Ga3Te (R-3m) by r²SCAN+rVV10 -> mean ε2 of the transitions between bands from 800 to 2500 nm 57.9, mean absorption of a small sphere in water from 700 to 1350 nm 2.1 μm² per μm³, mean absorption of a small sphere in water from 400 to 700 nm 8.2 μm² per μm³